[r2SCAN] diamond (C), doped with 10^18.5 cm⁻³ Be, grown at 1500 °C: acceptor level = 0.826 eV, supersaturation = 3.33 eV
[r2SCAN+rVV10] Ta₂S₃ in Pm: density = 8.63 g/cm³, cohesive energy = 6.37 eV/atom, states at Fermi level = 0.39 per eV per atom